{"formula": "GdBiO4", "sg": "C2/c", "case": "155Gd Mössbauer spectrum", "xc": "r2SCAN meta-GGA", "isomer shift against a source in SmPd3 (Gd) [mm/s]": 0.53, "quadrupole coupling (Gd) [mm/s]": -4.05, "field gradient Vzz (Gd) [×10²¹ V/m²]": -9.19, "field gradient's asymmetry (Gd)": 0.17}
{"formula": "Rb2MgZnF6", "sg": "P4/mmm", "xc": "r2SCAN meta-GGA", "mean Bader charge (Rb) [e]": 0.90, "mean Bader charge (Mg) [e]": 1.80, "mean Bader charge (Zn) [e]": 1.52, "mean Bader charge (F) [e]": -0.85}
{"formula": "InV(BF4)F2", "sg": "P1", "xc": "HSE06 hybrid DFT", "theoretical band gap [eV]": 3.46}
{"formula": "Al2CO", "sg": "I-42d", "xc": "r2SCAN meta-GGA", "highest phonon frequency [cm-1]": 944, "highest longitudinal phonon frequency at gamma [cm-1]": 944, "mean phonon frequency [cm-1]": 476, "Debye temperature of the mean phonon frequency [K]": 912, "widest phonon gap [cm-1]": 139, "zero point energy [meV/atom]": 88.5}
{"formula": "ordered Mg0.6Zn0.4O", "sg": "I4/mmm", "xc": "HSE06 hybrid DFT", "theoretical smallest direct gap [eV]": 4.870}
{"formula": "PdAuBi2", "sg": "P-3m1", "case": "(10-10) surface, ending in Bi over PdAu", "xc": "r2SCAN meta-GGA", "outer atoms move out from slab middle (Bi) [Å]": -0.20}
{"formula": "lithium orthomolybdate (Li2MoO4)", "sg": "R-3", "xc": "r2SCAN meta-GGA", "longitudinal speed of sound [km/s]": 4.82, "transverse speed of sound [km/s]": 2.44, "Debye temperature [K]": 338}
{"formula": "CaPd6Au2", "sg": "P42/mnm", "xc": "r2SCAN meta-GGA", "interband ε2 (0.5 eV)": 84, "interband ε2 (0.75 eV)": 45, "interband ε2 (1 eV)": 35, "interband ε2 (1.25 eV)": 26, "interband ε2 (1.5 eV)": 22, "interband ε2 (2 eV)": 16}